Simulation summary

Formula & Space group & System & Functional & Remark & Result \\
\hline
Hf(AsO4)F & C2/m & electrons & HSE06 + SOC & - & thermoelectric power (TEP) at 300 K with doping of 1e+18 per cubic centimetre -522 uV/K; thermoelectric power (TEP) at 300 K with doping of 1e+19 per cubic centimetre -329 uV/K; thermoelectric power (TEP) at 300 K with doping of 1e+20 per cubic centimetre -170 uV/K; thermoelectric power (TEP) at 300 K with doping of 1e+21 per cubic centimetre -69 uV/K \\
Sr3Ag2Sc2O5S2 & I4/mmm, #139 & mobile electrons & r2SCAN + SOC & - & thermoelectric power (TEP) at 300 K with doping of 1e+18 per cubic centimetre -416 uV/K; thermoelectric power (TEP) at 300 K with doping of 1e+19 per cubic centimetre -226 uV/K; thermoelectric power (TEP) at 300 K with doping of 1e+20 per cubic centimetre -80 uV/K \\
CaBi2SnO6 & R3, #146 & mobile electrons & r2SCAN + SOC & - & thermoelectric power (TEP) at 300 K with doping of 1e+18 per cubic centimetre -608 uV/K; thermoelectric power (TEP) at 300 K with doping of 1e+19 per cubic centimetre -410 uV/K; thermoelectric power (TEP) at 300 K with doping of 1e+20 per cubic centimetre -218 uV/K; thermoelectric power (TEP) at 300 K with doping of 1e+21 per cubic centimetre -66 uV/K \\
Al2Ge2O7 & C2/c & electrons & r2SCAN + SOC & - & thermoelectric power (TEP) at 300 K with doping of 1e+18 per cubic centimetre -377 uV/K; thermoelectric power (TEP) at 300 K with doping of 1e+19 per cubic centimetre -189 uV/K; thermoelectric power (TEP) at 300 K with doping of 1e+20 per cubic centimetre -57 uV/K \\
K2BaMo2O8 & R-3m, #166 & mobile electrons & r2SCAN + SOC & - & thermoelectric power (TEP) at 300 K with doping of 1e+18 per cubic centimetre -718 uV/K; thermoelectric power (TEP) at 300 K with doping of 1e+19 per cubic centimetre -520 uV/K; thermoelectric power (TEP) at 300 K with doping of 1e+20 per cubic centimetre -323 uV/K; thermoelectric power (TEP) at 300 K with doping of 1e+21 per cubic centimetre -137 uV/K \\
triclinic calcium arsenate fluoride apatite & - & mobile electrons & HSE06 + SOC & - & thermoelectric power (TEP) at 300 K with doping of 1e+18 per cubic centimetre -399 uV/K; thermoelectric power (TEP) at 300 K with doping of 1e+19 per cubic centimetre -208 uV/K; thermoelectric power (TEP) at 300 K with doping of 1e+20 per cubic centimetre -65 uV/K \\
strontium hydrogen selenite & P-1, #2 & mobile electrons & HSE06 + SOC & - & thermoelectric power (TEP) at 300 K with doping of 1e+18 per cubic centimetre -725 uV/K; thermoelectric power (TEP) at 300 K with doping of 1e+19 per cubic centimetre -527 uV/K; thermoelectric power (TEP) at 300 K with doping of 1e+20 per cubic centimetre -330 uV/K; thermoelectric power (TEP) at 300 K with doping of 1e+21 per cubic centimetre -142 uV/K \\
MgZnO2 & P3m1 & electrons & r2SCAN + SOC & - & thermoelectric power (TEP) at 300 K with doping of 1e+18 per cubic centimetre -333 uV/K; thermoelectric power (TEP) at 300 K with doping of 1e+19 per cubic centimetre -151 uV/K; thermoelectric power (TEP) at 300 K with doping of 1e+20 per cubic centimetre -42 uV/K \\
barium zincate & P3_121, #152 & p-type carriers & HSE06 + SOC & - & thermoelectric power (TEP) at 300 K with doping of 1e+18 per cubic centimetre 709 uV/K; thermoelectric power (TEP) at 300 K with doping of 1e+19 per cubic centimetre 511 uV/K; thermoelectric power (TEP) at 300 K with doping of 1e+20 per cubic centimetre 318 uV/K; thermoelectric power (TEP) at 300 K with doping of 1e+21 per cubic centimetre 152 uV/K \\
cristobalite-type boron phosphate & - & mobile electrons & r2SCAN + SOC & - & thermoelectric power (TEP) at 300 K with doping of 1e+18 per cubic centimetre -419 uV/K; thermoelectric power (TEP) at 300 K with doping of 1e+19 per cubic centimetre -227 uV/K; thermoelectric power (TEP) at 300 K with doping of 1e+20 per cubic centimetre -76 uV/K \\
LaYCu2O2Te2 & P4mm, #99 & p-type carriers & r2SCAN + SOC & - & thermoelectric power (TEP) at 300 K with doping of 1e+18 per cubic centimetre 433 uV/K; thermoelectric power (TEP) at 300 K with doping of 1e+19 per cubic centimetre 245 uV/K; thermoelectric power (TEP) at 300 K with doping of 1e+20 per cubic centimetre 110 uV/K; thermoelectric power (TEP) at 300 K with doping of 1e+21 per cubic centimetre 46 uV/K \\
WMoTe4 & Cmm2 & electrons & HSE06 + SOC & - & thermoelectric power (TEP) at 300 K with doping of 1e+18 per cubic centimetre -510 uV/K; thermoelectric power (TEP) at 300 K with doping of 1e+19 per cubic centimetre -318 uV/K; thermoelectric power (TEP) at 300 K with doping of 1e+20 per cubic centimetre -165 uV/K; thermoelectric power (TEP) at 300 K with doping of 1e+21 per cubic centimetre -63 uV/K \\
MgZnSnF6 & P312 & electrons & HSE06 + SOC & - & thermoelectric power (TEP) at 300 K with doping of 1e+18 per cubic centimetre -434 uV/K; thermoelectric power (TEP) at 300 K with doping of 1e+19 per cubic centimetre -240 uV/K; thermoelectric power (TEP) at 300 K with doping of 1e+20 per cubic centimetre -84 uV/K; thermoelectric power (TEP) at 300 K with doping of 1e+21 per cubic centimetre -53 uV/K \\
Au2B2SeS3 & C2, #5 & p-type carriers & r2SCAN + SOC & - & thermoelectric power (TEP) at 300 K with doping of 1e+18 per cubic centimetre 440 uV/K; thermoelectric power (TEP) at 300 K with doping of 1e+19 per cubic centimetre 249 uV/K; thermoelectric power (TEP) at 300 K with doping of 1e+20 per cubic centimetre 103 uV/K; thermoelectric power (TEP) at 300 K with doping of 1e+21 per cubic centimetre 66 uV/K \\
HgCdS2 & R3m & electrons & HSE06 + SOC & - & thermoelectric power (TEP) at 300 K with doping of 1e+18 per cubic centimetre -216 uV/K; thermoelectric power (TEP) at 300 K with doping of 1e+19 per cubic centimetre -74 uV/K; thermoelectric power (TEP) at 300 K with doping of 1e+20 per cubic centimetre -22 uV/K \\
Ca3Al3SbSi2O14 & P321 & electrons & HSE06 + SOC & - & thermoelectric power (TEP) at 300 K with doping of 1e+18 per cubic centimetre -403 uV/K; thermoelectric power (TEP) at 300 K with doping of 1e+19 per cubic centimetre -213 uV/K; thermoelectric power (TEP) at 300 K with doping of 1e+20 per cubic centimetre -69 uV/K \\
alpha-beryllium hydride & Ibam, #72 & p-type carriers & r2SCAN + SOC & - & thermoelectric power (TEP) at 300 K with doping of 1e+18 per cubic centimetre 661 uV/K; thermoelectric power (TEP) at 300 K with doping of 1e+19 per cubic centimetre 464 uV/K; thermoelectric power (TEP) at 300 K with doping of 1e+20 per cubic centimetre 275 uV/K; thermoelectric power (TEP) at 300 K with doping of 1e+21 per cubic centimetre 111 uV/K \\
Mg2ZnO3 & Cmc2_1, #36 & mobile electrons & r2SCAN + SOC & - & thermoelectric power (TEP) at 300 K with doping of 1e+18 per cubic centimetre -354 uV/K; thermoelectric power (TEP) at 300 K with doping of 1e+19 per cubic centimetre -169 uV/K; thermoelectric power (TEP) at 300 K with doping of 1e+20 per cubic centimetre -48 uV/K \\
potassium hexahydro-closo-hexaborate & Fm-3m, #225 & p-type carriers & HSE06 + SOC & The holes are so heavy that they may hop rather than move in bands, which the calculation assumes & thermoelectric power (TEP) at 300 K with doping of 1e+18 per cubic centimetre 811 uV/K; thermoelectric power (TEP) at 300 K with doping of 1e+19 per cubic centimetre 612 uV/K; thermoelectric power (TEP) at 300 K with doping of 1e+20 per cubic centimetre 414 uV/K; thermoelectric power (TEP) at 300 K with doping of 1e+21 per cubic centimetre 216 uV/K \\
rucklidgeite (PbBi2Te4) & R-3m, #166 & p-type carriers & HSE06 + SOC & - & thermoelectric power (TEP) at 300 K with doping of 1e+18 per cubic centimetre 141 uV/K; thermoelectric power (TEP) at 300 K with doping of 1e+19 per cubic centimetre 280 uV/K; thermoelectric power (TEP) at 300 K with doping of 1e+20 per cubic centimetre 121 uV/K \\
Cs2ZrSe3 & Cmcm, #63 & p-type carriers & r2SCAN + SOC & - & thermoelectric power (TEP) at 300 K with doping of 1e+18 per cubic centimetre 569 uV/K; thermoelectric power (TEP) at 300 K with doping of 1e+19 per cubic centimetre 373 uV/K; thermoelectric power (TEP) at 300 K with doping of 1e+20 per cubic centimetre 188 uV/K; thermoelectric power (TEP) at 300 K with doping of 1e+21 per cubic centimetre 47 uV/K \\
RbMo3Se3 & P6_3/m, #176 & mobile electrons & HSE06 + SOC & - & thermoelectric power (TEP) at 300 K with doping of 1e+18 per cubic centimetre -1 uV/K; thermoelectric power (TEP) at 300 K with doping of 1e+19 per cubic centimetre -6 uV/K; thermoelectric power (TEP) at 300 K with doping of 1e+21 per cubic centimetre -23 uV/K \\
LaInS3 & Pnma, #62 & mobile electrons & HSE06 + SOC & - & thermoelectric power (TEP) at 300 K with doping of 1e+18 per cubic centimetre -482 uV/K; thermoelectric power (TEP) at 300 K with doping of 1e+19 per cubic centimetre -286 uV/K; thermoelectric power (TEP) at 300 K with doping of 1e+20 per cubic centimetre -118 uV/K; thermoelectric power (TEP) at 300 K with doping of 1e+21 per cubic centimetre -18 uV/K \\
CaSc2Se4 & P2/m, #10 & p-type carriers & HSE06 + SOC & - & thermoelectric power (TEP) at 300 K with doping of 1e+18 per cubic centimetre 397 uV/K; thermoelectric power (TEP) at 300 K with doping of 1e+19 per cubic centimetre 210 uV/K; thermoelectric power (TEP) at 300 K with doping of 1e+20 per cubic centimetre 80 uV/K; thermoelectric power (TEP) at 300 K with doping of 1e+21 per cubic centimetre 30 uV/K \\
LaGaO3 & I4/mcm & electrons & r2SCAN + SOC & - & thermoelectric power (TEP) at 300 K with doping of 1e+18 per cubic centimetre -440 uV/K; thermoelectric power (TEP) at 300 K with doping of 1e+19 per cubic centimetre -247 uV/K; thermoelectric power (TEP) at 300 K with doping of 1e+20 per cubic centimetre -88 uV/K; thermoelectric power (TEP) at 300 K with doping of 1e+21 per cubic centimetre -28 uV/K \\
potassium hydroxide & P2_1/c, #14 & p-type carriers & r2SCAN + SOC & - & thermoelectric power (TEP) at 300 K with doping of 1e+18 per cubic centimetre 678 uV/K; thermoelectric power (TEP) at 300 K with doping of 1e+19 per cubic centimetre 479 uV/K; thermoelectric power (TEP) at 300 K with doping of 1e+20 per cubic centimetre 282 uV/K; thermoelectric power (TEP) at 300 K with doping of 1e+21 per cubic centimetre 93 uV/K \\
Zr2TiNi3PdAs4 & Pm, #6 & mobile electrons & r2SCAN + SOC & The undoped crystal's own electrons and holes change the coefficient by 10 μV/K or more up to 10²¹ per cm³ at 300 K, up to 10²¹ at 600 K and up to 10²¹ at 900 K, and the second set's often at heavier doping and lower temperature too. Those values hang on the overlap, and on giving electrons and holes the same relaxation time. r2SCAN can close a real gap. HSE06 gives these bands no gap & thermoelectric power (TEP) at 300 K with doping of 1e+18 per cubic centimetre -4 uV/K; thermoelectric power (TEP) at 300 K with doping of 1e+19 per cubic centimetre -4 uV/K; thermoelectric power (TEP) at 300 K with doping of 1e+20 per cubic centimetre -12 uV/K; thermoelectric power (TEP) at 300 K with doping of 1e+21 per cubic centimetre -60 uV/K \\